Computed values

With PBE+D3, we obtain for GaAl2As3 (space group Imm2) a conventional cell volume (Z = 2) of 279.4 Å³ and a volume per atom of 23.28 Å³.
With DFT-PBEsol, we obtain for Pd4Si3Ge (space group Pm) a conventional cell volume (8 atoms) of 119.2 Å³.
With DFT-HSE06, we obtain for normal spinel magnesium gallate a conventional cell volume (Z = 8) of 579.6 Å³.
With DFT-PBE, we obtain for TbNiGe (space group Pnma) a conventional cell volume of 215.0 Å³ and a number of atoms in the cell of 12.
Calculations on Ti3CTe (space group Cmcm) with r²SCAN+rVV10 yield a conventional cell volume (20 atoms) of 304.0 Å³.
With PET-OMAD-S (machine-learned potential), we obtain for YGaO2S (space group P4mm) a conventional cell volume (5 atoms) of 76.13 Å³.
Calculations on Ag3BiSe4 (space group I-42m) with r²SCAN+rVV10 yield a conventional cell volume of 444.5 Å³ and a number of atoms in the cell of 16.
Calculations on MgZn2O3 (space group C2) with SevenNet-l3i5 (machine-learned potential) yield a conventional cell volume of 296.2 Å³, a number of atoms in the cell of 24 and a volume per atom of 12.34 Å³.